We ran HSE06 on a scandium–aluminum defect pair (ScHf–AlHf) in HfZrO4 in Pc (an ordered alloy) and found that its total magnetization for charge state q = -2 is 0 μB.
When a vacancy–zinc defect pair (VIn–ZnIn) in bixbyite In2O3 is calculated with HSE06 (remark: Zn_In–v_In(-4) may not be converged), the total magnetization for charge state q = -4 is 0 μB.
We ran HSE06 on an antimony–indium defect pair (SbSi–InSi) in Si-I and found that its total magnetization for charge state q = 0 is 0 μB.
We ran HSE06 on Sc on Ga's site next to interstitial N in wurtzite GaN in P63mc and found that its total magnetization for charge state q = +2 is 1 μB, its total magnetization for charge state q = +1 is 2 μB, its total magnetization for charge state q = 0 is 1 μB and its total magnetization for charge state q = -1 is 0 μB.